Formula; Space group; Functional; D(E) averaged from about 0.2 eV below to about 0.2 eV above E_F [states/eV per atom]; Average Fermi velocity [10⁵ m/s]; Polycrystalline shear modulus in the Voigt-Reuss-Hill approximation [GPa]; VRH-averaged elastic modulus E [GPa]; Elastic constant C11 [GPa]; Elastic constant C12 [GPa]
ZrNbN; P3m1; DFT (PBEsol); 0.345; 3.288; 98.04; 254.9; 378.9; 133.7